Computed values

| Compound | Space group | Functional | Remark | Result |
|---|---|---|---|---|
| Y2ScInN4 | P4mm, #99 | DFT-PBEsol | - | volume of the unit cell (8 atoms) 105.3 Å³ |
| Sr3GaPO3 | P63/mmc | SevenNet-0 (machine-learned potential) | - | volume of the unit cell 361.5 Å³; number of atoms in the cell 16 |
| C15 CaIr2 | - | DFT-r2SCAN | - | volume of the unit cell (24 atoms) 426.5 Å³ |
| TaNbWMo | P4mm, #99 | DFT-r2SCAN | - | volume of the unit cell 66.82 Å³; number of formula units Z 1 |
| Nb5C4N | R-3m, #166 | r2SCAN+SOC | - | volume of the unit cell (hexagonal axes) 334.9 Å³; number of atoms in the cell 30 |
| ThMnB4 | Pbam, #55 | DFT-r2SCAN | - | volume of the unit cell 259.7 Å³; number of atoms in the cell 24 |
| ScHf4N5 | I4/m, #87 | DFT-PBE | - | volume of the unit cell (20 atoms) 232.8 Å³ |
| InAl5N6 | P3m1, #156 | MACE-MPA-0+D3(BJ) (machine-learned potential) | - | volume of the unit cell (Z = 1) 134.4 Å³; volume per atom 11.20 Å³ |
| K2TaNbO6 | Fm-3m, #225 | DFT (LDA) | - | volume of the unit cell 494.5 Å³; number of formula units Z 4 |
| CdHgSe2 | Cm, #8 | HISS | - | volume of the unit cell 458.8 Å³; number of formula units Z 4 |
| C18H12Cl2MnN6 | P-1 | r2SCAN+rVV10 | - | volume of the unit cell (Z = 2) 860.3 Å³ |
| Ga4Se3S | P3m1, #156 | r2SCAN+D3(BJ) | - | volume of the unit cell 189.8 Å³; number of formula units Z 1; volume per atom 23.73 Å³ |
| HfMoN2 | P-6m2 | DFT-PBEsol | - | volume of the unit cell 42.81 Å³; number of atoms in the cell 4; volume per atom 10.70 Å³ |
| FeZn2Cu | P4/mmm, #123 | DFT-r2SCAN | - | volume of the unit cell 50.16 Å³; number of atoms in the cell 4 |
| BaSrZr2O6 | P4/mmm | DFT-PBE | - | volume of the unit cell 148.3 Å³; number of formula units Z 1; volume per atom 14.83 Å³ |
| Ge9Si5 | R3m, #160 | DFT-PBE | - | volume of the unit cell (hexagonal axes) 948.8 Å³; number of atoms in the cell 42; volume per atom 22.59 Å³ |
| NaBaSrO6I | F-43m, #216 | WC | - | volume of the unit cell 563.8 Å³; number of formula units Z 4 |
| Sc2InN3 | P-3m1, #164 | MACE-MPA-0 (machine-learned potential) | - | volume of the unit cell (Z = 2) 144.3 Å³; volume per atom 12.03 Å³ |
| CuGaI2Br2 | C2, #5 | r2SCAN+rVV10 | - | volume of the unit cell (12 atoms) 384.8 Å³ |
| CsAlH4 | F-43m, #216 | DFT-HSE06 | - | volume of the unit cell (24 atoms) 522.2 Å³ |
| Co2GaAl4 | Amm2, #38 | DFT-r2SCAN | - | volume of the unit cell 756.0 Å³; number of formula units Z 8 |
| TaPd2Al | P4/mmm, #123 | DFT-r2SCAN | - | volume of the unit cell (4 atoms) 60.23 Å³ |
| Al5PAs3Sb | Imm2, #44 | PET-MAD-S 1.6+D3(BJ) (machine-learned potential) | - | volume of the unit cell 465.8 Å³; number of atoms in the cell 20; volume per atom 23.29 Å³ |
| hexagonal La2O3 | P-3m1 | PET-OMAD-S (machine-learned potential) | doubtful: it relaxed to a cell whose proportions differ from the given one's by over 8% | volume of the unit cell 79.20 Å³; number of formula units Z 1 |
| RbHI2 | I4/mcm, #140 | DFT-r2SCAN | - | volume of the unit cell (Z = 4) 611.5 Å³ |
| GeSb2 | Pbam, #55 | rev-vdW-DF2 | - | volume of the unit cell (Z = 8) 718.6 Å³ |
| CsCl-type TlCl | - | r2SCAN+D4 | - | volume of the unit cell (Z = 1) 56.20 Å³ |
| Zr4NbGa3 | I4/mcm | DFT-PBEsol | - | volume of the unit cell (32 atoms) 597.7 Å³; volume per atom 18.68 Å³ |
| SrPtAl3 | I4mm | vdW-DF3-opt1 | - | volume of the unit cell 206.9 Å³; number of atoms in the cell 10 |
| Ti2CBi | R-3m, #166 | r2SCAN+rVV10 | - | volume of the unit cell (hexagonal axes) 191.3 Å³; number of formula units Z 3 |
| Ba3Bi2PuO9 | P-3m1, #164 | DFT-r2SCAN | - | volume of the unit cell (Z = 1) 259.8 Å³; volume per atom 17.32 Å³ |
| Cu2ZnPbS2Se2 | Fmm2 | DFT-HSE06 | - | volume of the unit cell (32 atoms) 716.2 Å³ |